1. CaLuCo2Ge2 in C2/m, No. 12: r2SCAN meta-GGA unit cell volume 215.9 Å³, number of formula units Z 2, volume per atom 17.99 Å³
2. Cu3CrF12 in R-3c: r²SCAN+U unit cell volume (hexagonal axes, 96 atoms) 1060 Å³
3. BaBi2O4 in C2/m, No. 12: r2SCAN meta-GGA unit cell volume 292.3 Å³, number of formula units Z 2
4. wurtzite aluminum nitride: r2SCAN meta-GGA unit cell volume (4 atoms) 41.64 Å³
5. Sc4C3 in R-3m, No. 166: PET-MAD-S 1.6 (machine-learned potential) unit cell volume (hexagonal axes) 338.5 Å³, number of atoms in the cell 21
6. Pd6Bi2P in Fm-3m, No. 225: r2SCAN meta-GGA unit cell volume 639.7 Å³, number of formula units Z 4
7. BaAg9 in C2/m, No. 12: DFT (PBEsol) unit cell volume (Z = 4) 855.6 Å³
8. MgSnO2 in P4mm: PBE+D3(BJ) unit cell volume 68.38 Å³, number of formula units Z 1
9. Sr2IrPt3Ge4 in P-4m2: r2SCAN meta-GGA unit cell volume (Z = 1) 192.6 Å³
10. yttrium monosilicide (YSi) in P2_1/m, No. 11: DFT (PBEsol) unit cell volume 84.26 Å³, number of atoms in the cell 4
11. Y6ZnGeN8 in P-42m: PET-OMAD-S (machine-learned potential) unit cell volume 259.1 Å³, number of atoms in the cell 16
12. strontium metasilicate (SrSiO3) in P2_12_12_1, No. 19: r2SCAN meta-GGA unit cell volume (Z = 4) 284.2 Å³
13. Ge3Pb3C4 in R3m: DFT (PBEsol) unit cell volume (hexagonal axes, Z = 3) 514.9 Å³, volume per atom 17.16 Å³
14. Sc2SnSe in Cmcm, No. 63: SOGGA11 unit cell volume (16 atoms) 366.2 Å³
15. AgAlTe2 in Pna21: DFT (PBEsol) unit cell volume 478.2 Å³, number of formula units Z 4, volume per atom 29.89 Å³
16. BiInN2 in P4/mmm, No. 123: DFT (PBEsol) unit cell volume (4 atoms) 60.88 Å³, volume per atom 15.22 Å³
17. SnHg3S4 in I-42m: DFT (PBEsol) unit cell volume 435.6 Å³, number of formula units Z 2
18. Au2Ga2SeTe3 in C2, No. 5: HSE06 hybrid DFT unit cell volume 458.3 Å³, number of atoms in the cell 16, volume per atom 28.64 Å³
19. TiV7O16 in Pm, No. 6: r2SCAN meta-GGA unit cell volume 273.4 Å³, number of atoms in the cell 24, volume per atom 11.39 Å³
20. CBrN in P4/nmm, No. 129: r²SCAN+D3(BJ) unit cell volume (6 atoms) 135.7 Å³, volume per atom 22.61 Å³
21. GaBS2 in P6_3mc, No. 186: r²SCAN+rVV10 unit cell volume 137.8 Å³, number of formula units Z 2
22. Eu2PrAlO5 in Cmc2_1, No. 36: PBE+U unit cell volume (Z = 4) 585.0 Å³, volume per atom 16.25 Å³
23. LiLa5Si4 in Amm2, No. 38: DFT (PBEsol) unit cell volume (20 atoms) 530.1 Å³
24. Th2CTeSe in P3m1, No. 156: r²SCAN+D4 unit cell volume 143.1 Å³, number of formula units Z 1, volume per atom 28.61 Å³
25. CsDyZnTe3 in Cmcm, No. 63: RPBE unit cell volume 967.0 Å³, number of atoms in the cell 24
26. BiMoN2 in R-3m, No. 166: MACE-MPA-0 (machine-learned potential) (remark: doubtful: it relaxed to a cell whose proportions differ from the given one's by over 8%) unit cell volume (hexagonal axes, Z = 3) 159.6 Å³, volume per atom 13.30 Å³
27. Na2MgGeO4 in Pc, No. 7: r2SCAN meta-GGA unit cell volume 213.4 Å³, number of atoms in the cell 16, volume per atom 13.34 Å³
28. Pt2Ga3 in P-3m1, No. 164: SevenNet-0 (machine-learned potential) unit cell volume 85.07 Å³, number of formula units Z 1
29. Fe6BP2 in P-62m: r2SCAN meta-GGA unit cell volume 93.51 Å³, number of formula units Z 1
30. La3Cu3Sb4 in I-43d, No. 220: r2SCAN meta-GGA unit cell volume 965.6 Å³, number of atoms in the cell 40
31. ordered AlAs0.8Sb0.2 in I-4m2, No. 119: DFT (PBEsol) unit cell volume (20 atoms) 482.4 Å³
32. palladium (Pd) in Fd-3m, No. 227: DFT (PBEsol) unit cell volume 368.8 Å³, number of atoms in the cell 24